DFT results

rhombohedral Ga3Al2N2As3 (space group R3m) by HSE12s => unit cell volume (hexagonal axes, 30 atoms) 534.0 Å³, volume per atom 17.80 Å³
tetragonal NbTaC2 (space group P4/mmm) by PET-OMat-S (machine-learned potential) => cell volume 45.31 Å³, number of formula units Z 1, volume per atom 11.33 Å³
monoclinic Ca3Pd2Au7 (space group C2/m) by DFT-PBEsol (remark: doubtful: it relaxed to a cell whose proportions differ from the given one's by over 8%) => cell volume V (Z = 2) 474.5 Å³
trigonal AgPbSI (space group P3m1) by DFT-r2SCAN => cell volume V 120.7 Å³, number of formula units Z 1
monoclinic InGa3Al2P4As2 (space group Cm) by DFT-PBEsol => conventional cell volume 524.8 Å³, number of formula units Z 2
rhombohedral AlAsO3 (space group R-3) by DFT-HSE06 => conventional cell volume (hexagonal axes, 30 atoms) 433.8 Å³, volume per atom 14.46 Å³
tetragonal Ca5Ge3 (space group I4/mcm) by DFT-r2SCAN => cell volume 875.8 Å³, number of atoms in the cell 32, volume per atom 27.37 Å³
MoW2Co (space group Ama2) by r2SCAN+rVV10 => unit cell volume 232.5 Å³, number of atoms in the cell 16
rhombohedral Cs3K2AuSb2 (space group R-3m) by r2SCAN+D4 => unit cell volume (hexagonal axes) 979.6 Å³, number of atoms in the cell 24
monoclinic CoCrHTeO6 (space group Pc) by r2SCAN+U => conventional cell volume (Z = 2) 197.6 Å³
monoclinic KNaN2Cl (space group C2/m) by vdW-DF3-opt2 => unit-cell volume 393.4 Å³, number of atoms in the cell 20
scheelite-type BaMoO4 (space group I41/a) by DFT-r2SCAN => unit cell volume 402.2 Å³, number of atoms in the cell 24
Sr2PbSnO6 (space group P21/c) by r2SCAN+rVV10 => unit cell volume (20 atoms) 277.4 Å³
tetragonal MoPt3Cu2 (space group P4/mmm) by PET-OMAD-S (machine-learned potential) => conventional cell volume 82.65 Å³, number of formula units Z 1
cubic Mn2CoAl (space group F-43m) by DFT-r2SCAN => cell volume V (Z = 4) 198.9 Å³
spinel CdFe2O4 (space group Fd-3m) by r2SCAN+U => conventional cell volume 665.8 Å³, number of formula units Z 8
trigonal GaInN2 (space group P3m1) by PET-OMAD-S (machine-learned potential) => volume of the unit cell 53.75 Å³, number of formula units Z 1
monoclinic ordered AlAs0.125P0.375Sb0.5 (space group C2) by DFT-HSE06 => unit-cell volume (32 atoms) 793.8 Å³, volume per atom 24.81 Å³
Re2SnS6 (space group P3m1) by rev-vdW-DF2 => cell volume V (9 atoms) 174.2 Å³
rhombohedral In2GaAlO6 (space group R3) by DFT-PBEsol => volume of the conventional unit cell (hexagonal axes) 319.4 Å³, number of formula units Z 3, volume per atom 10.65 Å³
tetragonal CSi9 (space group I-4m2) by PW91 => unit cell volume (Z = 2) 368.8 Å³
alpha-CrF4 (space group P42/mnm) by r2SCAN+U+rVV10 => conventional cell volume 238.0 Å³, number of formula units Z 4
monoclinic AlBr3 (space group P21/c) by DFT-r2SCAN => conventional cell volume (Z = 4) 566.7 Å³
tetragonal Ni8In2Se (space group P4/mmm) by PET-OMat-S (machine-learned potential) => conventional cell volume (11 atoms) 144.9 Å³